Computed values

Crystal, Theory, Misfit strain for the best symmetry-preserving match to Si(111) [%], Minimal coincident interface area (MCIA) with Si(111) at 2% tolerance [Å²], Misfit strain for the best simple symmetry-preserving match to Si(111) [%], in-plane strain for the best simple epitaxial match to the silicon (111) substrate [%]
full-Heusler MnCo2Si, DFT-r2SCAN, 2.5, 167, 2.5, 2.5